First-principles data

PBE+D3(BJ) gives AgKBr₂ (No. 123) a unit-cell volume (12 atoms) of 310.5 Å³ and a volume per atom of 25.88 Å³. PBEsol predicts that Nb₂Ti₃Cu₄ (No. 164) has a unit-cell volume (9 atoms) of 131.5 Å³. PBE gives rock-salt PbS a unit-cell volume of 216.7 Å³ and a number of formula units Z of 4. PET-MAD-S 1.6 (machine-learned potential) gives BaAgSb (No. 187) a unit-cell volume (Z = 3) of 286.7 Å³.